Crystal  Space group  Case  Functional  Result
orthorhombic Ir1 Sb2  Pnnm  -  DFT (r2SCAN)  optical reflectivity R at 450 nm 45 %; optical reflectivity R at 550 nm 40 %; optical reflectivity R at 633 nm 41 %; optical reflectivity R at 650 nm 41 %
K2LiScBr6  I4/m  +0.75% biaxial strain in the (001) plane  r2SCAN+rVV10  calculated bandgap 3.55 eV